DFT-PBEsol gives isoferroplatinum (Pt3Fe) (remark: not the ground state) a total magnetic moment of 4.31 μB per formula unit.
vdW-DF-cx predicts that Co2CrSe4 (#111) (remark: another spin order may be lower) has a total magnetic moment of 1.95 μB per formula unit.
DFT (LDA) predicts that L21 TiCo2Sn has a total magnetic moment of 1.55 μB per formula unit.
DFT (LDA) predicts that Hf3SnN (#63) has a total magnetic moment of 0.00 μB per formula unit.
DFT-PBEsol gives tellurium dioxide (#15) a total magnetic moment of 0.00 μB per formula unit.
DFT-PBEsol predicts that Mn2Co4SiGe (#123) has a total magnetic moment of 10.0 μB per formula unit.
DFT-r2SCAN predicts that SrCdAl3 (#107) has a total magnetic moment of 0.00 μB per formula unit.
DFT-PBE gives UNb5B4 (#83) a total magnetic moment of 0.00 μB per formula unit.
DFT-r2SCAN predicts that Pd3Sb (#139) has a total magnetic moment of 0.00 μB per formula unit.
DFT-HSE06 gives Na2US3 (#12) a total magnetic moment of 2.00 μB per formula unit.
PBEsol+SOC predicts that GdIr3Pt2 (#191) (remark: another spin order may be lower) has a total magnetic moment of 6.84 μB per formula unit.
r2SCAN+rVV10 predicts that K3BN2 (P42/mnm) has a total magnetic moment of 0.00 μB per formula unit.
DFT-r2SCAN predicts that AgCd2AlTe4 (I-42m) has a total magnetic moment of 0.00 μB per formula unit.
DFT-r2SCAN gives SrLiFeO3 (#10) (remark: another spin order may be lower) a total magnetic moment of 3.0 μB per formula unit.
DFT-r2SCAN predicts that IrPS (#198) has a total magnetic moment of 0.00 μB per formula unit.
DFT-r2SCAN predicts that Ta2CN (R3m) has a total magnetic moment of 0.00 μB per formula unit.
r2SCAN+rVV10 predicts that Li3Ag4Cd6In7S20 (#82) has a total magnetic moment of 0.00 μB per formula unit.
optB88-vdW predicts that TiCo5 (#65) has a total magnetic moment of 5.33 μB per formula unit.
DFT-r2SCAN gives CsIrV2O8 (#147) a total magnetic moment of 2.00 μB per formula unit.
DFT-r2SCAN gives Cs2MoO2F4 (#44) a total magnetic moment of 0.00 μB per formula unit.
DFT-r2SCAN gives MgCu2Al (#225) a total magnetic moment of 0.00 μB per formula unit.
DFT-HSE06 predicts that stannite Cu2HgSnSe4 (#121) has a total magnetic moment of 0.00 μB per formula unit.
r2SCAN+D4 predicts that AgGeTeI (Pmn21) has a total magnetic moment of 0.00 μB per formula unit.
DFT-r2SCAN gives TiIr (#63) a total magnetic moment of 0.00 μB per formula unit.
DFT-r2SCAN predicts that NaCaBiMoO6 (#4) has a total magnetic moment of 0.00 μB per formula unit.
DFT (LDA) predicts that iron diantimonide (#140) has a total magnetic moment of 2.20 μB per formula unit.
DFT-r2SCAN predicts that Hf9Si8N16 (#162) has a total magnetic moment of 0.00 μB per formula unit.
DFT-HSE06 gives ZnAlAsSe (#160) a total magnetic moment of 0.00 μB per formula unit.
r2SCAN+rVV10 predicts that gamma-InSe (R3m) has a total magnetic moment of 0.00 μB per formula unit.
r2SCAN+U predicts that Fe5O4F8 (#65) has a total magnetic moment of 4.00 μB per formula unit.
r2SCAN+rVV10 predicts that Sn2Sb2Se5 (Pnma) has a total magnetic moment of 0.00 μB per formula unit.
DFT-r2SCAN gives NaLi3Sr2Cd12 (#187) a total magnetic moment of 0.00 μB per formula unit.